DFT results

We ran HSEsol+SOC on Pt$_{3}$Cd in R-3m and found that its unit cell volume (hexagonal axes, 12 atoms) is 186.3 Å³.

We ran r2SCAN+rVV10 on C$_{7}$H$_{9}$NO$_{4}$S in P-1 and found that its unit cell volume (Z = 2) is 383.7 Å³.

We ran DFT-r2SCAN on HoFe2Al in R-3m and found that its unit cell volume (hexagonal axes, 36 atoms) is 581.8 Å³ and its volume per atom is 16.16 Å³.

We ran r2SCAN+U on Mn$_{2}$UO$_{6}$ in P-31m and found that its unit cell volume is 102.4 Å³, its number of atoms in the cell is 9 and its volume per atom is 11.38 Å³.

We ran r2SCAN+rVV10 on NbV3Se2S6 in Pmm2 and found that its unit cell volume (12 atoms) is 228.7 Å³.

When rhombohedral AgBiSe2 in R-3m is calculated with PET-OMat-S (machine-learned potential), the unit cell volume (hexagonal axes, Z = 3) is 303.0 Å³.

When In$_{3}$AlN$_{4}$ in Pm is calculated with DFT-r2SCAN, the unit cell volume is 113.5 Å³ and the number of formula units Z is 1.

When lithium hexafluorophosphate (LiPF$_{6}$) in P4$_{2}$nm is calculated with DFT-r2SCAN, the unit cell volume (Z = 2) is 170.7 Å³ and the volume per atom is 10.67 Å³.

We ran DFT-PBEsol on InGaGe in P6$_{3}$/mmc and found that its unit cell volume (6 atoms) is 133.6 Å³.

We ran DFT-r2SCAN on Ag$_{2}$CdGeTe$_{2}$Se$_{2}$ in C2 and found that its unit cell volume is 466.6 Å³ and its number of atoms in the cell is 16.

When ZrTiO4 in C2/m is calculated with DFT-r2SCAN, the unit cell volume is 312.0 Å³ and the number of atoms in the cell is 24.

We ran PBE+D3(BJ) on W$_{3}$S$_{5}$Te in Cm and found that its unit cell volume (18 atoms) is 337.8 Å³ and its volume per atom is 18.76 Å³.

When Au$_{5}$Al in Cmmm is calculated with DFT-r2SCAN, the unit cell volume (12 atoms) is 204.4 Å³.

We ran Stillinger-Weber (force field) on CdHg$_{4}$S$_{5}$ in I-4 and found that its unit cell volume is 501.4 Å³ and its number of atoms in the cell is 20.

We ran PET-OMat-S (machine-learned potential) on RuNi8 in I4/mmm and found that its unit cell volume is 201.0 Å³, its number of formula units Z is 2 and its volume per atom is 11.17 Å³.

When Ag4WO5 in C2/m is calculated with DFT-HSE06, the unit cell volume (Z = 4) is 632.0 Å³ and the volume per atom is 15.80 Å³.

When NaCaBiF6 in P3 is calculated with DFT-r2SCAN, the unit cell volume is 115.2 Å³ and the number of formula units Z is 1.

We ran DFT-r2SCAN on K2CO3 in P63/mmc and found that its unit cell volume is 194.9 Å³ and its number of atoms in the cell is 12.

We ran PET-OMat-S (machine-learned potential) on V$_{2}$In in I4/mmm and found that its unit cell volume is 97.51 Å³ and its number of atoms in the cell is 6.

We ran DFT-HSE06 on Y$_{2}$BiTe in R-3m and found that its unit cell volume (hexagonal axes, 12 atoms) is 361.5 Å³.

When Y$_{2}$BiO$_{2}$ in I4/mmm is calculated with DFT-HSE06, the unit cell volume is 201.2 Å³, the number of formula units Z is 2 and the volume per atom is 20.12 Å³.

We ran MACE-MPA-0 (machine-learned potential) on GaSc$_{3}$N$_{4}$ in C2/m and found that its unit cell volume (16 atoms) is 176.7 Å³.

We ran DFT-HSE06 on Ge5SnS5Te in P3m1 (remark: doubtful: it relaxed to a cell whose proportions differ from the given one's by over 8%) and found that its unit cell volume (12 atoms) is 305.8 Å³.

We ran DFT (LDA) on anti-PbCl2-type rubidium sulfide and found that its unit cell volume is 380.2 Å³, its number of formula units Z is 4 and its volume per atom is 31.68 Å³.